DFT results

Within r²SCAN, Ta₅₆Au₃₅Ti₉ amorphous alloy (remark: a learned potential made the glass; some cells are partly ordered) is found to have a Kubo-Greenwood resistivity at 300 K of 176 μΩ cm.
Within r²SCAN, Zr₇₅Mo₂₅ amorphous alloy (remark: a learned potential made the glass) is found to have a Kubo-Greenwood resistivity at 300 K of 136 μΩ cm.